First-principles data

formula	symmetry	system	theory	remark	result	observed
CuIr3	Pmmm, #47	-	PET-OMAD-S (machine-learned potential)	-	lowest optical phonon at the zone centre (negative if imaginary) 112.0 cm⁻¹	-
PdNi4Zr	F-43m, #216	-	r2SCAN	-	bulk modulus 201 GPa	-
V2IrPd	P4/mmm	-	r2SCAN	-	reflectance (450 nm) 58 %; reflectance (550 nm) 61 %; reflectance (633 nm) 66 %; reflectance (650 nm) 66 %	-
Ag2Cu3Cl8	P-1	-	r2SCAN	-	energy above hull 27 meV/atom; cohesive energy 2.83 eV/atom; density 3.94 g/cm³	-
CoV5	Cmmm, #65	-	r²SCAN+rVV10	-	density of states within about 0.4 eV of the Fermi level 1.044 states/eV per atom	-
YAl3N4	Cm	Be on Al's site	r²SCAN, against HSE06's band edges	-	defect's donor level, below the conduction-band bottom 2.83 eV; defect's deepest level, from the nearer band edge 1.18 eV; defect's acceptor level, above the valence-band top 1.18 eV	-
Rb4Mg3H10	Cmce	Zn on Mg's site, site 4a at 0 0 0, in equilibrium with the phases into which the crystal would decompose	r²SCAN with HSE06 band edges	-	formation energy with Fermi level at valence band top (charge +2) -2.20 eV; formation energy with Fermi level at valence band top (charge 0) 1.27 eV; formation energy with Fermi level at valence band top (charge -1) 5.98 eV; formation energy with Fermi level at valence band top (charge -2) 11.00 eV	-
HfZrS4	P2/m	-2% uniaxial strain along [010]	CAM-B3LYP	-	calculated band gap 4.25 eV	-
GeS	Cmcm, #63	-	r²SCAN+D4	-	formation energy -0.28 eV per atom	GeS (orthorhombic, Pnma): formation enthalpy = -69 kJ/mol
Ba2GeP2	P21/c, #14	-	HSE06 with spin–orbit coupling	-	undoped Seebeck coefficient (600 K) -361 μV/K; undoped Seebeck coefficient (900 K) -282 μV/K	-
Rh2Sr2GeSi	P4mm, #99	-	TPSS	-	reflectance at 589 nm 44.59 %; refractive index at 589 nm 2.099; extinction coefficient at 589 nm 2.356; refractive index at 193 nm 1.478; extinction coefficient at 193 nm 1.381	-
SnGaSbO6	P42nm, #102	-	r2SCAN	-	calculated band gap 1.92 eV	-
Zn2SrBa2	P4/mbm, #127	-	r2SCAN	-	mean Bader basin volume (Ba) 34.5 Å³; mean Bader basin volume (Sr) 36.1 Å³; mean Bader basin volume (Zn) 44.5 Å³	-
UAuCsTe3	Cmcm, #63	-	r²SCAN+rVV10	-	mean Bader basin volume (Cs) 37.8 Å³; mean Bader basin volume (Au) 26.2 Å³; mean Bader basin volume (U) 22.3 Å³; mean Bader basin volume (Te) 41.5 Å³	-
ordered Ta2.5Nb0.5W2	P4/mmm, #123	-	r2SCAN	-	colour CIELAB (L*) 76; colour CIELAB (a*) 3; colour CIELAB (b*) 1; colour CIELAB (C*) 3	-
non-crystalline La20Al20O60	-	electrons trapped by the film itself, site-averaged	HSE06	this method failed its lab check; a learned potential made the glass	transition level above valence band (0/-1) 4.81 eV; transition level below conduction band (0/-1) 0.45 eV; transition level above valence band (0/-2) 4.96 eV; transition level below conduction band (0/-2) 0.31 eV	-